DFT results

W2Se3Te (space group P-6m2)
functional: r²SCAN+rVV10
cell volume: 263.2 Å³
number of formula units Z: 2

Mg2SnHg2S5 (space group R3m, No. 160)
functional: r2SCAN meta-GGA
conventional cell volume (hexagonal axes, Z = 3): 611.1 Å³
volume per atom: 20.37 Å³

Zr4RhIn (space group P4/mmm, No. 123)
functional: r2SCAN meta-GGA
volume of the conventional unit cell: 249.0 Å³
number of formula units Z: 2

Mn2ZnAs2 (space group P42/nmc, No. 137)
functional: r²SCAN+rVV10
volume of the conventional unit cell (Z = 2): 198.2 Å³
volume per atom: 19.82 Å³

YNi2Rh3 (space group Cmmm)
functional: GGA-PBE
unit cell volume (12 atoms): 189.5 Å³

NiAl2Se4 (space group C2/m, No. 12)
functional: GGA-PBEsol
remark: not the ground state; doubtful
conventional cell volume (14 atoms): 259.5 Å³

In7GeIrO8 (space group F-43m, No. 216)
functional: r2SCAN meta-GGA
cell volume V (68 atoms): 1049 Å³

Y2Ni3Zn (space group R-3m, No. 166)
functional: r2SCAN meta-GGA
unit cell volume (hexagonal axes, Z = 3): 287.1 Å³
volume per atom: 15.95 Å³

AuAlS2 (space group P42/m)
functional: r2SCAN meta-GGA
cell volume: 213.7 Å³
number of formula units Z: 2

Ba3Si6N2O12 (space group P-3, No. 147)
functional: GGA-PBEsol
cell volume (Z = 1): 314.2 Å³
volume per atom: 13.66 Å³

Ti2STe3 (space group Pm, No. 6)
functional: rev-vdW-DF2
unit cell volume (6 atoms): 149.9 Å³

BaMgO2 (space group P3121, No. 152)
functional: DFT-LDA
unit cell volume (Z = 3): 195.5 Å³

BaCd2Pd (space group Cmcm, No. 63)
functional: PET-OMat-S (machine-learned potential)
conventional cell volume: 438.7 Å³
number of formula units Z: 4

Zr3TiPt2N (space group Fd-3m)
functional: r2SCAN meta-GGA
conventional cell volume (112 atoms): 1847 Å³

Ta4Re (space group R-3m, No. 166)
functional: HSE03
volume of the unit cell (hexagonal axes, 15 atoms): 257.9 Å³

MgZn3O4 (space group Amm2)
functional: r2SCAN meta-GGA
unit cell volume: 198.1 Å³
number of atoms in the cell: 16

NaLa2O3H (space group Immm, No. 71)
functional: r2SCAN meta-GGA
unit cell volume: 192.9 Å³
number of formula units Z: 2
volume per atom: 13.78 Å³

BaPdSiGe2 (space group Fmm2)
functional: PET-OMAD-S (machine-learned potential)
volume of the conventional unit cell: 410.1 Å³
number of atoms in the cell: 20

In3AlAs3Bi (space group R3m)
functional: PET-MAD-S 1.6 (machine-learned potential)
cell volume (hexagonal axes, 24 atoms): 699.4 Å³
volume per atom: 29.14 Å³

Ga2AlAs3 (space group Cm, No. 8)
functional: GFN1-xTB (tight binding)
cell volume (24 atoms): 556.6 Å³
volume per atom: 23.19 Å³

TaWRu2Co4 (space group P4mm, No. 99)
functional: GGA-PBEsol
cell volume: 98.66 Å³
number of atoms in the cell: 8

Ca2SnS2O2 (space group Pbam)
functional: MACE-MPA-0 (machine-learned potential)
unit cell volume: 260.4 Å³
number of atoms in the cell: 14
volume per atom: 18.60 Å³

MoGeSi (space group Fdd2, No. 43)
functional: HSE03
cell volume: 338.2 Å³
number of formula units Z: 8

Zn5STe4 (space group I-4)
functional: GGA-PBEsol
volume of the conventional unit cell: 519.6 Å³
number of atoms in the cell: 20
volume per atom: 25.98 Å³